Computed values

In<sub>2</sub>GaAlSe<sub>6</sub> (P-6m2) | SevenNet-0 (machine-learned potential) | volume of the conventional unit cell: 254.3 Å³ | number of formula units Z: 1 | volume per atom: 25.43 Å³
MgNb<sub>3</sub> (Fm-3m) | PBEsol | volume of the conventional unit cell: 285.8 Å³ | number of formula units Z: 4 | volume per atom: 17.86 Å³
WFeP (Pnma) | r2SCAN | volume of the conventional unit cell (Z = 4): 142.7 Å³
BaCdPF (P4/nmm) | PBEsol | volume of the conventional unit cell (Z = 2): 172.8 Å³
V14MoRh (P4/mmm) | r2SCAN | volume of the conventional unit cell: 213.9 Å³ | number of formula units Z: 1 | volume per atom: 13.37 Å³
SmMn<sub>6</sub>Si<sub>6</sub> (P6/mmm) | PBE | volume of the conventional unit cell (13 atoms): 175.5 Å³ | volume per atom: 13.50 Å³
Ti<sub>3</sub>SiO<sub>8</sub> (C2) | SevenNet-l3i5 (machine-learned potential) | volume of the conventional unit cell (Z = 2): 540.0 Å³ | volume per atom: 22.50 Å³
RbSrMg<sub>2</sub>Sn<sub>2</sub> (P4/nmm) | r2SCAN+rVV10 | volume of the conventional unit cell: 386.3 Å³ | number of formula units Z: 2 | volume per atom: 32.19 Å³
BaCaZn<sub>2</sub>Ge<sub>2</sub> (P-3m1) | AM05 | volume of the conventional unit cell: 142.1 Å³ | number of formula units Z: 1
Ni<sub>3</sub>Al<sub>4</sub>Ge<sub>3</sub> (Im-3m) | r2SCAN | volume of the conventional unit cell (40 atoms): 592.8 Å³
SnZr<sub>2</sub>CGe<sub>2</sub> (P3m1) | LDA | volume of the conventional unit cell (Z = 1): 123.0 Å³
cinnabar (mercury sulfide) (P3<sub>2</sub>21) | PET-OMat-S (machine-learned potential) | volume of the conventional unit cell: 166.5 Å³ | number of formula units Z: 3
In<sub>2</sub>Ga<sub>3</sub>AsBi<sub>4</sub> (R3m) | PET-OMat-S+D3(BJ) (machine-learned potential) | volume of the conventional unit cell (hexagonal axes): 982.4 Å³ | number of atoms in the cell: 30
Ga2AlP3 (Cm) | PBE | volume of the conventional unit cell: 500.9 Å³ | number of formula units Z: 4
Al5In3O12 (P1) | SevenNet-0 (machine-learned potential) | volume of the conventional unit cell: 196.7 Å³ | number of atoms in the cell: 20 | volume per atom: 9.837 Å³
NiAuIn<sub>2</sub> (P-3m1) | HSE06 | volume of the conventional unit cell: 79.12 Å³ | number of formula units Z: 1